First-principles data

Task: estimate the r²SCAN+rVV10 result for Th2SiTe2 (R-3m).
Answer: ρ 7.22 g cm⁻³, decomposition energy (negative if stable) 185 meV atom⁻¹ and E_coh 5.55 eV/atom

Q: What does PBE give for CoIrO4 (P-42_1m)?
A: The ρ is 8.83 g cm⁻³, the decomposition energy (negative if stable) is -29 meV atom⁻¹, the E_coh is 5.03 eV/atom and the density of states at the Fermi level is 0.62 per eV per atom.

Q: What does r2SCAN give for Ti2AgC (P6_3/mmc)?
A: The ρ is 6.34 g cm⁻³, the E_coh is 5.49 eV/atom and the density of states at the Fermi level is 0.62 per eV per atom.

Q: What does r2SCAN give for TmBO3 (Cmcm)?
A: The ρ is 7.26 g cm⁻³ and the decomposition energy (negative if stable) is -54 meV atom⁻¹.

Task: estimate the r2SCAN result for ScW(BO3)2 (R-3).
Answer: ρ 5.72 g cm⁻³, decomposition energy (negative if stable) 173 meV atom⁻¹ and E_coh 6.72 eV/atom

Q: What does r2SCAN give for WRu3Ga2 (P-3m1)?
A: The ρ is 12.40 g cm⁻³, the decomposition energy (negative if stable) is 13 meV atom⁻¹, the E_coh is 5.73 eV/atom and the density of states at the Fermi level is 0.15 per eV per atom.

Task: estimate the r2SCAN result for KSrNiSb (Pnma).
Answer: ρ 4.37 g cm⁻³ and E_coh 2.91 eV/atom

Task: estimate the r2SCAN result for IrAl2 (I4/mmm).
Answer: ρ 9.63 g cm⁻³, E_coh 5.53 eV/atom and density of states at the Fermi level 0.293 per eV per atom

Q: What does r²SCAN+rVV10 give for Cs2PdSe4 (I-42d)?
A: The ρ is 4.92 g cm⁻³, the decomposition energy (negative if stable) is 173 meV atom⁻¹ and the E_coh is 3.09 eV/atom.

Task: estimate the r2SCAN result for NiAcO3 (Pm-3m).
Answer: ρ 9.40 g cm⁻³, decomposition energy (negative if stable) -132 meV atom⁻¹, E_coh 5.82 eV/atom and density of states at the Fermi level 0.11 per eV per atom

Q: What does PBE give for V3Ir5 (Cmmm)?
A: The ρ is 16.50 g cm⁻³, the decomposition energy (negative if stable) is 42 meV atom⁻¹, the E_coh is 7.08 eV/atom and the density of states at the Fermi level is 1.04 per eV per atom.

Q: What does r2SCAN give for KTlTi2S4 (R-3m)?
A: The ρ is 4.58 g cm⁻³, the decomposition energy (negative if stable) is 60 meV atom⁻¹, the E_coh is 4.40 eV/atom and the density of states at the Fermi level is 0.43 per eV per atom.

Task: estimate the r²SCAN+rVV10 result for LiAl(CN2)2 (C2/m).
Answer: ρ 2.45 g cm⁻³, decomposition energy (negative if stable) 33 meV atom⁻¹ and E_coh 5.66 eV/atom

Q: What does r2SCAN give for Ta4WC3 (P6_3/mmc)?
A: The ρ is 15.23 g cm⁻³, the decomposition energy (negative if stable) is 156 meV atom⁻¹, the E_coh is 8.30 eV/atom and the density of states at the Fermi level is 0.31 per eV per atom.

Q: What does r2SCAN give for CaYSi4 (I-4m2)?
A: The ρ is 3.34 g cm⁻³, the decomposition energy (negative if stable) is 43 meV atom⁻¹, the E_coh is 4.64 eV/atom and the density of states at the Fermi level is 0.32 per eV per atom.

Task: estimate the r²SCAN+U result for NaCuMn2F8 (P-1).
Answer: ρ 3.88 g cm⁻³ and decomposition energy (negative if stable) 7 meV atom⁻¹